Computed values

Task: estimate the optB88-vdW result for B2 AgMg (space group Pm-3m) (+2.4% (110) biaxial strain, out-of-plane dimension fixed) (remark: doubtful).
Answer: ΔE vs. the undeformed cell 10.33 meV/atom